DFT results

crystal, symmetry, method, remark, total spin moment [μB/formula unit]
CuGe6Te7, R3, r2SCAN+rVV10, -, 0.00
KSrP, Pnma, r2SCAN+rVV10, -, 0.00
CsTlP2S6, C2, r2SCAN+rVV10, -, 0.00
CoNi3, "R-3m, #166", HSE06 hybrid DFT, "doubtful: the cells may be in different spin or electronic states, so their differences needn't come from the stated change", 4.40
Na2SrSe2, P-3m1, DFT (PBEsol), -, 0.00
ScMnFe5InSn5, Cmmm, r2SCAN meta-GGA, -, 0.29
Cd4FeOTe4, I-4, r2SCAN meta-GGA, another spin order may be lower, 4.01
Ta2NbPd2, "I4/mmm, #139", r2SCAN meta-GGA, -, 0.00
CoAgCu, "I4mm, #107", DFT-LDA, another spin order may be lower, 1.49
full-Heusler MnCo2Si, -, r2SCAN meta-GGA, -, 5.00
Y2GaSe, "P6_3/mmc, #194", r2SCAN+rVV10, -, 0.00
rubidium ditungstate, "P2_1/c, #14", HSE06 hybrid DFT, -, 0.00